Calculated properties

* CaBO3 (space group #1): MACE-MPA-0 (machine-learned potential) cell volume (Z = 2) 125.0 Å³, volume per atom 12.50 Å³
* Ta2VN3 (space group #190): HSE03+SOC cell volume (Z = 2) 126.8 Å³